Computed values

r2SCAN+rVV10 predicts that orthorhombic barium calcium copper antimonide (BaCaCuSb2) (#36) has an interband ε2 (3 eV) of 9.2 and an interband ε2 (5 eV) of 7.2.
r2SCAN meta-GGA predicts that GaAl2N3 (C222) has a volume of 11 Å³ per atom.